Computed values

At the r2SCAN level, AlCu<sub>5</sub>Pt<sub>2</sub> (Pbam, No. 55) shows a total DOS at the Fermi energy calculated with SOC of 0.24 per eV per atom and an E<sub>coh</sub> (SOC) of 4.53 eV per atom.

According to r2SCAN, RaCoAm2S5 (I4/mcm) has a magnetic moment of 1.00 μB per atom.